Task: estimate the MS2 result for HfMnPt2 [#123] (remark: other calculations of this phase find no net moment).
Answer: total magnetic moment 2.95 μB/formula unit

Q: What does r²SCAN give for Y9Hf10N20 [P-1]?
A: The total magnetic moment is 0.00 μB/formula unit.

Task: estimate the PBE+U result for LiLaCr2O6 [#26] (remark: another spin order may be lower).
Answer: total magnetic moment 4.0 μB/formula unit

Q: What does r²SCAN give for Cu2VO3(AsO4) [Cm]?
A: The total magnetic moment is 0.00 μB/formula unit.